r2SCAN meta-GGA predicts that Ga2Al3InP4As2 (Cm, no. 8) has a unit cell volume (Z = 2) of 528.9 Å³ and a volume per atom of 22.04 Å³.

r2SCAN meta-GGA predicts that NaV2Br2Cl4 (Pnn2) has a unit cell volume (18 atoms) of 418.9 Å³.

r2SCAN meta-GGA predicts that the Mg-Cu-Zn compound Mg4CuZn (I422, no. 97) has a unit cell volume of 222.4 Å³, a number of formula units Z of 2 and a volume per atom of 18.53 Å³.

r²SCAN-L predicts that the Pt-Ag compound PtAg5 (P-6m2, no. 187) has a unit cell volume of 103.3 Å³ and a number of atoms in the cell of 6.

HISS gives the Mg-Nb-Fe compound MgNbFe2 (Fm-3m, no. 225) a unit-cell volume (16 atoms) of 259.2 Å³.

r²SCAN+D3(BJ) gives Hf2TiSnTe2S6 (Pm, no. 6) a cell volume of 293.7 Å³ and a number of atoms in the cell of 12.

DFT (PBEsol) predicts that hafnium titanium oxide (HfTiO4) (Pmn2_1, no. 31) has a unit cell volume of 224.8 Å³ and a number of atoms in the cell of 12.

PET-MAD-S 1.6 (machine-learned potential) gives W2MoO9 (P-3m1) a conventional cell volume (Z = 1) of 163.8 Å³.

r²SCAN+D3(BJ)-ATM gives the Ti-Rh compound Ti2Rh (I4/mmm, no. 139) a volume of the conventional unit cell (6 atoms) of 90.38 Å³ and a volume per atom of 15.06 Å³.

HSE06 hybrid DFT predicts that the Ir-Ni-Cu-Al compound IrNiCuAl (F-43m, no. 216) has a unit-cell volume (16 atoms) of 197.8 Å³.

HSE06 hybrid DFT gives potassium lithium copper fluoride (KLiCuF5) (Amm2, no. 38) a unit cell volume of 215.5 Å³ and a number of formula units Z of 2.

rev-vdW-DF2 gives yttrium carbide (YC) (C2/m, no. 12) a unit cell volume of 285.0 Å³, a number of atoms in the cell of 16 and a volume per atom of 17.81 Å³.

r²SCAN+D3(BJ) predicts that Cs2ClBr (P4/mmm, no. 123) has a conventional cell volume of 147.9 Å³ and a number of atoms in the cell of 4.

r2SCAN meta-GGA predicts that the Ca-Au compound CaAu2 (Imma, no. 74) has a volume of the conventional unit cell (Z = 4) of 268.3 Å³.

DFT (PBE) gives Ti2MoGeSi5 (Cm) a conventional cell volume (Z = 2) of 258.8 Å³.

PET-OMAD-S (machine-learned potential) gives lead titanium oxide (PbTiO3) (R3m, no. 160) a unit cell volume (hexagonal axes) of 184.8 Å³, a number of atoms in the cell of 15 and a volume per atom of 12.32 Å³.

r2SCAN meta-GGA predicts that Li6Pt2Sn (R-3m) has a volume of the unit cell (hexagonal axes) of 397.2 Å³ and a number of formula units Z of 3.

r2SCAN meta-GGA predicts that Mg3WO6 (R3) has a volume of the unit cell (hexagonal axes) of 313.8 Å³ and a number of atoms in the cell of 30.

PET-MAD-S 1.6 (machine-learned potential) predicts that Pb2CGe (R3m, no. 160) has a volume of the unit cell (hexagonal axes, 12 atoms) of 303.3 Å³.

DFT (PBEsol) predicts that the Ba-Mg compound BaMg (P4/mmm, no. 123) has a volume of the conventional unit cell of 78.49 Å³, a number of atoms in the cell of 2 and a volume per atom of 39.25 Å³.

HSE06+D3 gives delafossite LaCuO2 (R-3m, no. 166) a volume of the unit cell (hexagonal axes, Z = 3) of 211.1 Å³.

HSEsol predicts that KSr3GeCl3 (I4_132, no. 214) has a cell volume V (Z = 8) of 1976 Å³.

mBEEF predicts that hafnium antimonide (HfSb) (P2_13, no. 198) has a unit cell volume of 170.2 Å³ and a number of formula units Z of 4.

PET-OMAD-S (machine-learned potential) predicts that NaLiPbGeCl6 (R3, no. 146) has a unit cell volume (hexagonal axes) of 767.4 Å³ and a number of formula units Z of 3.